DFT results

We ran SOGGA on PdNiSn4 (P4/mmm) and found that its unit-cell volume is 124.8 Å³ and its number of atoms in the cell is 6.
When HfZn$_{11}$Al (C2/m) is calculated with r2SCAN meta-GGA, the unit-cell volume (Z = 2) is 380.6 Å³.
We ran r²SCAN+SOC on Ta$_4$Ti$_2$C$_3$ (P31m) and found that its volume of the unit cell (9 atoms) is 121.7 Å³.
We ran PBE+U on GdSmFe4Co13 (R3m) and found that its cell volume (hexagonal axes, 57 atoms) is 741.6 Å³ and its volume per atom is 13.01 Å³.